Computed values

Ba2PtAuAl4 (Amm2, no. 38), (010) facet, 6.4-Å-thick slab; PET-OMAD-S (machine-learned potential); specific surface energy: 0.97 J m-2
Heusler MgNi2Sn, (221) facet, nonmagnetic calculation; r2SCAN meta-GGA; specific surface energy: 1.32 J m-2
CrGeSbO6 (P4_2nm, no. 102), (110) facet; r²SCAN+U; specific surface energy: 1.37 J m-2
LiCuAl2 (Fm-3m, no. 225), (110) facet; r2SCAN meta-GGA; specific surface energy: 0.71 J m-2